Calculated properties

rVV10 run on Au2LaGe2 [I4/mmm] finished: E_form = -0.6 eV/atom
r2SCAN run on Ag2Pt15La2 [R-3m] finished: bare plasma frequency ωpl = 3.65 eV, root-mean-square Fermi velocity = 3.78 ×10⁵ m/s, ρλ = 15.3 ×10⁻¹⁶ Ω m², smallest principal plasma frequency = 3.39 eV, maximum Drude plasma frequency = 4.12 eV, ρ × λ (best axis) = 12.1 ×10⁻¹⁶ Ω m²
HSE06 run on In2CaAs2 (10-11) surface [R-3m], terminated by a half layer of Ca over As, from the bulk band edges finished: CBM depth below vacuum = 2.6 eV
r2SCAN run on ZnAlPSe [R3m] finished: electronic part of the relative permittivity (εel) = 6.84, ε_ionic = 2.61, index of refraction (n) = 2.62, linear birefringence = 0.037, reflectivity below the band gap = 0.200, electronic polarisability = 13.6 Å³ per formula unit
r2SCAN run on V6GeSb [Pm-3] finished: real part of the dielectric function at 633 nm = -2.6, optical dielectric constant (imaginary part, 633 nm) = 34
r2SCAN run on SnTa3B2 [P63/mmc] finished: E_form = -0.5 eV/atom
r2SCAN+U run on RhCoSr3O6 [C2/c], T/K = 300 finished: frequency below which phonons contribute 50% of κL in 100 nm grains = 70 cm-1, frequency below which phonons contribute 90% of κL in 100 nm grains = 211 cm-1
r2SCAN run on Pt3RuCa2Si4 [P-4m2] finished: EFG tensor eigenvalue Vzz for Ca = 0.83 ×10²¹ V/m², Ca quadrupolar asymmetry parameter ηQ = 0.28, absolute value of the nuclear quadrupole coupling constant of calcium = 0.823 MHz, highest zero-field quadrupole resonance frequency of the Ca nuclei = 0.175 MHz, Ru quadrupolar asymmetry parameter ηQ = 0.00